With PBEsol, we obtain for NbO$_{8}$Sc$_{2}$Ta in P1, No. 1 a cell volume of 129.0 Å³ and a number of atoms in the cell of 12.
Calculations on I$_{4}$Li$_{3}$Na in Pmn2$_{1}$, No. 31 with r2SCAN+rVV10 yield a conventional cell volume of 553.6 Å³ and a number of formula units Z of 2.
Calculations on BaGa$_{2}$MgZn in F222, No. 22 with PBEsol yield a unit cell volume (Z = 12) of 1378 Å³ and a volume per atom of 22.96 Å³.
With PBEsol, we obtain for FeMnNbSc in P4$_{2}$/mmc, No. 131 a unit cell volume of 112.8 Å³ and a number of formula units Z of 2.
With r²SCAN, we obtain for AuNb$_{4}$ in Fmmm, No. 69 a cell volume of 355.2 Å³ and a number of formula units Z of 4.
With r²SCAN, we obtain for Ni$_{3}$W in Cm, No. 8 a cell volume V of 1211 Å³ and a number of formula units Z of 26.
With r²SCAN, we obtain for Mg$_{12}$C$_{15}$H$_{16}$Br$_{24}$ in P3, No. 143 a unit cell volume (Z = 1) of 1244 Å³.
With PBEsol, we obtain for H$_{6}$MgSr$_{2}$ in P-3m1, No. 164 a unit cell volume (Z = 1) of 105.2 Å³.
Calculations on AgPTe$_{2}$ in R-3m, No. 166 with r2SCAN+rVV10 yield a unit cell volume (hexagonal axes, Z = 3) of 285.5 Å³.
Calculations on Co$_{8}$CrFe$_{3}$ in Cm, No. 8 with MACE-MPA-0 (machine-learned potential) yield a volume of the unit cell (Z = 2) of 267.4 Å³.
With r2SCAN+rVV10, we obtain for NaSe$_{4}$Tl$_{3}$ in Cccm, No. 66 a unit cell volume (32 atoms) of 859.8 Å³.
With r²SCAN, we obtain for IrNiRhTa in Pmmm, No. 47 a unit-cell volume of 55.44 Å³ and a number of atoms in the cell of 4.